Calculated properties

At the AM05 level, Ba2LaTaO6 (R-3) (+1.5% uniaxial strain along [1-100], other dimensions held) (remark: doubtful) shows a harmonic average of the effective mass of holes over crystal directions of 1.849 m_e.
At the DFT (r2SCAN) level, tetragonal Au1 Mn1 Pd6 (P4/mmm) shows a shortest Mn–Pd distance of 2.75 Å, a distance between nearest palladium atoms of 2.75 Å and a shortest Pd–Au distance of 2.77 Å.
According to DFT (r2SCAN), cubic Cs1 Mg4 Mn6 O15 (Im-3m) has a ⟨μ_spin(Mn)⟩ including induced moments of 3.49 μB.
At the r2SCAN+U+rVV10 level, CrBr2Cl (C2/m) shows an elastic tensor component C46 of -0.9 GPa.
At the DFT (LDA) level, the (110) surface of cubic dinickel boride (Fm-3m) (film 8.5 angstroms in thickness) (remark: doubtful: it includes the strain energy of another functional's geometry) shows a surface formation energy of 2.58 J/m^2.
At the DFT-PBEsol level, tetragonal niobium digermanide (I4/mmm) shows a computed Eg of 0.00 eV. Experiment gives NbGe2 (phase not stated) a band gap of 0 eV (metallic, no gap).
At the optB88-vdW level, cubic Ag1 H6 Rh1 Zn1 (F-43m) shows an average volume per atom of 8.5 Å^3/atom.
At the r2SCAN with HSE06 band edges level, an O_{i} center in trigonal B2 Bi1 F1 O4 (P32) shows an unpaired electron number in the q = +2 state of 0.00, an unpaired electron number in the q = +1 state of 1, an unpaired electron number in the q = 0 state of 0.00 and an unpaired electron number in the q = -2 state of 0.00.
According to DFT (r2SCAN), Cs4TlCa3F12 (Im-3m) has an energy above the hull (EAH) of 45 meV atom⁻¹, a cohesive energy of 4.45 eV atom⁻¹, a ρ of 4.71 g/cc and a formation energy per atom including spin-orbit coupling of -3.364 eV atom⁻¹.
At the r2SCAN+rVV10 level, triclinic C22H20N6O10Zn (P-1) shows a ΔHf of -0.42 eV atom⁻¹.
At the DFT (r2SCAN) level, orthorhombic Cd1 F5 K1 Rb2 (Immm) shows a ΔHf of -2.75 eV atom⁻¹.
According to r2SCAN+rVV10, orthorhombic palladium diselenide (Cmce) has a ΔHf of -0.30 eV atom⁻¹.
At the r2SCAN+rVV10 with HSE06 band edges level, a cubic YN(100)/rhombohedral CdCN2(01-12) junction shows a VBO (film relative to the substrate) of 0.90 eV and a CBO (film relative to the substrate) of -1.64 eV.
According to r2SCAN+rVV10, the (110) surface of tetragonal Os1 Ta8 (I4/mmm) has a surface formation energy of 3.02 J/m^2.
At the DFT (r2SCAN) level, monoclinic O7 Pb1 Ti3 (P21/m) (remark: without LO-TO splitting) shows a highest-frequency Γ mode without LO–TO splitting of 824 cm⁻¹.
At the r2SCAN+rVV10 level, a Mo(110) coating on Ti2N(101) (anti-rutile structure) shows an ideal work of separation (W_sep) of 3.77 J/m^2, a work of adhesion (capped at twice the metal surface energy) of 3.77 J/m^2, a Young contact angle θY of 83 ° and an interlayer distance at the interface of 1.95 Å.
According to HSE06 with spin–orbit coupling, free holes in orthorhombic silver indium selenide has a maximum power factor per unit relaxation time (PF/τ) at 300 K of 5.0 ×10¹⁰ W/(m K² s), a maximum power factor per unit relaxation time (PF/τ) at 600 K of 15 ×10¹⁰ W/(m K² s) and a maximum power factor per unit relaxation time (PF/τ) at 900 K of 27 ×10¹⁰ W/(m K² s).
At the DFT-PBEsol level, monoclinic Br1 Li1 O2 Po1 (P21/m) shows a conduction-band effective mass of 1.02 m_e.
At the r2SCAN+rVV10 level, tetragonal tin diselenide (I-42d) (temperature: 300 K) shows a median mean free path of heat-carrying phonons of 18 nm, a v_median of heat-carrying phonons of 1.4 km s⁻¹ and a thermal-conductivity-weighted median phonon lifetime of 12 ps.
At the r2SCAN+rVV10 level, orthorhombic Cs1 Ge1 Se4 Sm1 (P212121) shows a number of electrons in occupied 5p states per Cs atom of 6.0, a normalized first moment of the occupied Cs 5p projected density of states about the VBM of -7.89 eV, a number of electrons in occupied 5d states per Sm atom of 1.8, a number of electrons in occupied 4s states per Ge atom of 1.2, a normalized first moment of the occupied Ge 4s projected density of states about the VBM of -9.36 eV and a number of electrons in occupied 4p states per Ge atom of 2.3.
At the DFT (r2SCAN) level, trigonal Ga3 Nb1 O14 Ra3 Si2 (P321) shows a computed Eg of 3.96 eV.
According to r2SCAN with spin–orbit coupling, tetragonal Co2 Nb2 Zn1 (P4/mbm) has a niobium orbital moment m_orb for S ∥ c of 0.003 μB, a m_orb(Nb) for M ∥ a of 0.000 μB and a m_orb(Co) for M ∥ a of 0.034 μB.
According to DFT-PBEsol, monoclinic ordered NaLiCdSe1.5S0.5 (C2) has a lowest ω_opt(Γ) (< 0 if imaginary) of -32.36 cm⁻¹.
At the DFT (r2SCAN) level, rhombohedral Hf1 N8 Na4 U3 (R-3m) shows an energy above the hull (EAH) of 8 meV atom⁻¹, a cohesive energy of 5.37 eV atom⁻¹, a ρ of 7.92 g/cc and a formation energy per atom including spin-orbit coupling of -1.321 eV atom⁻¹.